First-principles data

## In₄ScY₃ in P4/mmm, #123
r2SCAN meta-GGA results
indium 5p occupation number per atom: 2.3
DOS-weighted average of E − E_F over occupied In 5p states: -2.42 eV

## LiRbSeCl₆ in P312, #149
r2SCAN+rVV10 results
rubidium 4p occupation number per atom: 6.0
barycentre of the filled part of the Rb 4p band referenced to the valence band edge E_v: -8.62 eV
selenium 4p occupation number per atom: 2.9
chlorine 3p occupation number per atom: 5.4
barycentre of the filled part of the Cl 3p band referenced to the valence band edge E_v: -1.31 eV